When Sr3Al2P4 in C2/c is calculated with GGA-PBEsol, the unit cell volume (Z = 4) is 873.3 Å³.
When RaBiO2Br in Cmcm is calculated with r²SCAN+rVV10, the cell volume (Z = 4) is 479.6 Å³.
When TaTi3Si4 in Pmmm is calculated with GGA-PBE, the volume of the conventional unit cell is 119.5 Å³ and the number of atoms in the cell is 8.
When VPt2Si3 in Pmc21 is calculated with GGA-PBE, the unit cell volume is 174.5 Å³ and the number of formula units Z is 2.
When Na3AlF6 in P21/c is calculated with r²SCAN+rVV10, the cell volume is 226.8 Å³ and the number of atoms in the cell is 20.
We ran HSEsol on SrMgLa2 in Pmm2 and found that its unit cell volume is 145.3 Å³, its number of formula units Z is 1 and its volume per atom is 36.33 Å³.
When Bi2O2S in Pnnm is calculated with HSE06 hybrid DFT, the unit cell volume (10 atoms) is 178.7 Å³.
When BaCdBiF in P4/nmm is calculated with r2SCAN meta-GGA, the unit cell volume is 215.7 Å³ and the number of formula units Z is 2.
We ran PET-OMat-S (machine-learned potential) on Li2CrOCl5 in Cm and found that its unit cell volume is 416.5 Å³ and its number of atoms in the cell is 18.
When ZnPt3O6 in Cmmm is calculated with r²SCAN+rVV10, the volume of the conventional unit cell is 222.2 Å³, the number of formula units Z is 2 and the volume per atom is 11.11 Å³.
We ran SevenNet-0 (machine-learned potential) on CoCr2SnO6 in R3 and found that its unit-cell volume (hexagonal axes, Z = 3) is 328.7 Å³.
When LiCuGa2O4 in P-6m2 is calculated with r2SCAN meta-GGA, the unit cell volume is 86.44 Å³ and the number of formula units Z is 1.